Simulation summary

Li2HgBr4 [I-4] by r2SCAN meta-GGA -> volume of the conventional unit cell 409.0 Å³, number of atoms in the cell 14
Cd3SeTe2 [P31m] by BLYP -> unit cell volume (Z = 2) 436.3 Å³, volume per atom 36.36 Å³
NaAlTe2 [C2/c] by r2SCAN meta-GGA -> volume of the conventional unit cell 501.6 Å³, number of formula units Z 4
TiWC2 [P6_3/mmc] by r2SCAN meta-GGA -> volume of the conventional unit cell 84.24 Å³, number of atoms in the cell 8
Zr2Ge2SO [P4mm] by MACE-MPA-0 (machine-learned potential) -> unit cell volume 97.09 Å³, number of atoms in the cell 6, volume per atom 16.18 Å³
SrB6 [Pm-3m] by r2SCAN meta-GGA -> unit-cell volume 73.65 Å³, number of formula units Z 1
Hf4Mn [I4/m] by r2SCAN+rVV10 -> conventional cell volume 194.4 Å³, number of atoms in the cell 10
Au2ZnSiS2Te2 [C2] by PBEsol+D3(BJ) -> volume of the unit cell (16 atoms) 393.5 Å³